compound & space group & case & theory & remark & result \\
\hline
K3Zn2IrO6 & C2/m & - & DFT-r2SCAN & - & nearest neighbours (Ir–O) 1.99 Å; nearest neighbours (Zn–O) 2.15 Å; nearest neighbours (K–O) 2.61 Å \\
KBrF2 & P63/mmc & on the lattice of RbBrF2 & BLYP & doubtful: it relaxed to a cell whose proportions differ from the given one's by over 8%; without LO-TO splitting & highest zone-center phonon 458 cm⁻¹ \\
CrFeF6 & R-3 & - & DFT-HSE06 & not the ground state & highest zone-centre vibration of the computed cell 667.4 cm⁻¹; largest spin moment on one atom 4.293 μB; energy of mixing from CrF3 and FeF3 in the R-3c structure -9.727 meV/atom \\
Ba4PtGa3 & Pmm2 & - & DFT-r2SCAN & - & plasma energy 2.4 eV; root mean square Fermi speed 0.28 ×10⁶ m/s; states of both spins at Fermi level 0.97 per eV per atom; electron phonon coupling lambda 1.10; transport electron phonon coupling 1.14; phonon energy below which half of the transport coupling lies 6.0 meV \\
melt-quenched amorphous B45C37H18 (ρ = 2.397 g/cm³) & - & - & r2SCAN+rVV10 & a learned potential made the glass; the glass is under strong stress & mean Born charge (B) 0.86 e; mean Born charge (C) -0.99 e; mean Born charge (H) -0.11 e \\
Ag6MgMo10O33 & P1 & - & r2SCAN+U & - & volume 13.7 Å³ per atom \\
Ca2MnTaO6 & P21/m & - & r2SCAN+U & - & Neel temperature 35 K; mean field temperature 70 K; Curie Weiss temperature 50 K; magnon bandwidth 16 meV; fastest magnon speed 2.1 km/s; slowest magnon speed 0.50 km/s \\
Cs2RbNpF8 & I-4m2 & - & DFT-r2SCAN & - & energy above hull 0.0 meV/atom; cohesive energy 4.50 eV/atom; density 4.86 g/cm³; formation energy with spin-orbit coupling -3.394 eV/atom \\
Bi2VTe5 & P-1 & - & r2SCAN+rVV10 & - & formation energy -0.32 eV per atom \\
Mn3Ni2 & P4/mmm & - & PBEsol+DMFT & - & largest lasting moment of a d shell in the paramagnet 3.523 μB; largest instantaneous moment of a d shell 3.681 μB \\
CaB2C2 & I4/mcm & absolute temperature 600 K & DFT-r2SCAN & - & lattice thermal conductivity 20 W/(m K); isotopically pure lattice thermal conductivity 21 W/(m K); lattice thermal conductivity in 100 nm grains 17 W/(m K); lattice thermal diffusivity 6.2 mm²/s; isochoric heat capacity 3.18 MJ/(m³ K); heat capacity weighted anharmonic linewidth percent of frequency 1.2 \\
Ti5Re4Hg3 & P4/mmm & - & r2SCAN+rVV10 & - & magnetic moment 0.00 μB per atom \\
LaPtGa & P-6m2 & - & DFT-r2SCAN & - & plasma frequency 4.63 eV; rms Fermi velocity 5.64 ×10⁵ m/s; resistivity times mean free path 13.5 ×10⁻¹⁶ Ω m²; lowest plasma frequency 4.34 eV; highest plasma frequency 4.76 eV; resistivity times mean free path along best axis 12.1 ×10⁻¹⁶ Ω m² \\
melt-quenched amorphous Se29Te27S26Ge18 & - & - & r2SCAN+rVV10 & a learned potential made the glass & harmonic heat capacity (500 K) 0.308 J/(g K); harmonic heat capacity (600 K) 0.311 J/(g K) \\
theta-Al2O3 & C2/m & Ga on Al's site next to Hf on Al's site & DFT-r2SCAN & - & transition level above valence band (+1/-1) 4.49 eV \\
TiSe2 & R-3m & - & r2SCAN+D3(BJ) & - & formation energy -1.30 eV per atom \\